Computed values

| formula | space group | functional | unit cell volume (hexagonal axes, 24 atoms) [Å³] |
|---|---|---|---|
| Cd3ZnS3Se | R3m | Stillinger-Weber (force field) | 582.1 |